DFT results

We ran DFT-r2SCAN on half-Heusler HfRhSb and found that its cell volume V (12 atoms) is 245.4 Å³ and its volume per atom is 20.45 Å³.
We ran DFT-PBEsol on KRb₃Mg₄Bi₄ intermetallic in I4mm and found that its cell volume V (24 atoms) is 831.2 Å³ and its volume per atom is 34.63 Å³.
When AcAg2HgF8 in P-1 is calculated with DFT-r2SCAN, the cell volume V is 187.3 Å³ and the number of formula units Z is 1.
When K2HfH6 in P-62m is calculated with MS2, the cell volume V is 112.0 Å³ and the number of formula units Z is 1.
We ran DFT-r2SCAN on Mo₃Ag intermetallic in Pm3̄n and found that its cell volume V is 126.8 Å³, its number of atoms in the cell is 8 and its volume per atom is 15.84 Å³.
We ran DFT-r2SCAN on ZrZn in Pm-3m and found that its cell volume V is 36.70 Å³ and its number of atoms in the cell is 2.
We ran DFT-r2SCAN on CdHgSe₂ (cadmium mercury selenide) in Pmn2₁ and found that its cell volume V is 233.6 Å³ and its number of atoms in the cell is 8.
We ran BEEF-vdW on Nb3SeS in Cmcm and found that its cell volume V (Z = 4) is 395.9 Å³.
When PdNiInSb (palladium nickel indium antimonide) in Pmn2₁ is calculated with PET-OMat-S (machine-learned potential), the cell volume V (Z = 2) is 149.3 Å³.
When CaPO3 in R-3 is calculated with DFT-PBEsol, the cell volume V (hexagonal axes, 30 atoms) is 305.4 Å³.
When LaY3Hf2Ta2N10 in Pm is calculated with DFT-PBEsol, the cell volume V is 232.4 Å³ and the number of formula units Z is 1.
When SiC in P6̄m2 is calculated with r2SCAN+rVV10, the cell volume V (Z = 2) is 56.05 Å³ and the volume per atom is 14.01 Å³.
We ran PET-MAD-S 1.6 (machine-learned potential) on Hf₂WSi₂Ge in Cmmm and found that its cell volume V is 197.2 Å³, its number of formula units Z is 2 and its volume per atom is 16.43 Å³.
We ran MACE-MPA-0 (machine-learned potential) on HInO₂ in R3m and found that its cell volume V (hexagonal axes, 12 atoms) is 139.4 Å³ and its volume per atom is 11.62 Å³.
We ran r2SCAN+SOC on Cu₂PbTe₃ (copper lead telluride) in Imm2 and found that its cell volume V (12 atoms) is 357.1 Å³.
When ZnNi₄O₅ (zinc nickel oxide) in C2/m is calculated with DFT-r2SCAN, the cell volume V (20 atoms) is 183.2 Å³.